Calculated properties

We ran r2SCAN on ordered Cd₀.₁₂₅Zn₀.₈₇₅Se (F-43m, no. 216) and found that its vibrational contribution to the entropy at 50 K is 10.2 J/(mol K), its vibrational contribution to the entropy at 100 K is 27.8 J/(mol K), its vibrational contribution to the entropy at 200 K is 55.6 J/(mol K), its vibrational contribution to the entropy at 298 K is 74.0 J/(mol K), its vibrational contribution to the entropy at 600 K is 108.0 J/(mol K) and its vibrational contribution to the entropy at 1000 K is 133.2 J/(mol K). We ran r²SCAN+rVV10 on BaSrMgSe₃ (Pnma, no. 62) and found that its vibrational contribution to the entropy at 50 K is 33.6 J/(mol K), its vibrational contribution to the entropy at 100 K is 94.2 J/(mol K), its vibrational contribution to the entropy at 200 K is 180.6 J/(mol K), its vibrational contribution to the entropy at 298 K is 236.4 J/(mol K), its vibrational contribution to the entropy at 600 K is 338.4 J/(mol K) and its vibrational contribution to the entropy at 1000 K is 414.0 J/(mol K).